First-principles data

Q: What does r²SCAN give for Ga₆PdCa₂ in C2/m?
A: The formation energy from the elements is -0.51 eV/atom.